First-principles data

DFT-PBE gives Ge-II a unit cell volume of 76.99 Å³ and a number of atoms in the cell of 4.